First-principles data

Task: estimate the r2SCAN+U result for NiFe₂(PO₄)₂ in P2₁/c, monoclinic (remark: the magnetic order is undecided).
Answer: net moment 2.00 μB per formula unit

Task: estimate the GGA-PBEsol result for BaCaIr2O8 in C2 (remark: another spin order may be lower).
Answer: total spin moment 2.00 μB per formula unit